First-principles data

Calculations on HfHgSe2 [P3m1] with PBEsol (remark: doubtful: the gap is so narrow that the bands may be inverted) yield an average electron effective mass of 0.27 m0.
Calculations on Ti4Ta2C5 [#12] with r2SCAN+DMFT at 600 K with a fixed double counting, paramagnetic yield a paramagnetic DMFT band gap of 0.0 eV, a ratio of the DMFT effective mass to the band mass of 1.08, a γ_DMFT per f.u. of 8.3 mJ/(mol K²), a DMFT instantaneous local magnetic moment of 1.508 μ_B and a local magnetic moment at long times in dynamical mean-field theory of 0.04 μ_B.
Calculations on Cd vacancy in CdZnSe2 [R3m] (in the growth that favours it most) with r2SCAN+rVV10 with HSE06 band edges (remark: further charges may be stable) yield an E_form at the VBM (q = +2) of 1.71 eV, an E_form at the VBM (q = 0) of 2.01 eV, an E_form at the VBM (q = -1) of 2.09 eV and an E_form at the VBM (q = -2) of 3.00 eV.
Calculations on a MgF2(100)/GdNbO4(010) junction with r2SCAN+rVV10 yield a work per unit area to separate the interface into two free surfaces of 1.35 J/m^2, a minimum interfacial distance of 2.07 Å and an interface dipole of 1.19 eV.
With r2SCAN+rVV10, we obtain for AgBi2TeS3 [#166] a B0 of 55 GPa.
Calculations on amorphous 62.5SiO2–25Al2O3–12.5TiO2 (mol%) with r2SCAN+rVV10 (remark: a learned potential made the glass) yield a mean Born effective charge (BEC) on aluminum atoms of 2.84 e, a mean Born effective charge (BEC) on oxygen atoms of -1.76 e, a mean Born effective charge (BEC) on silicon atoms of 3.26 e and a mean Born effective charge (BEC) on titanium atoms of 3.87 e.
Calculations on Ti2MoNi [#123] with r2SCAN yield an ε2 at 3 eV excluding the intraband (Drude) term of 19 and an ε2 at 5 eV excluding the intraband (Drude) term of 13.
Calculations on HfRhCu4 [#216] with r2SCAN yield an elastic tensor component C11 of 292 GPa, an elastic tensor component C12 of 134 GPa and an elastic tensor component C44 of 61.9 GPa.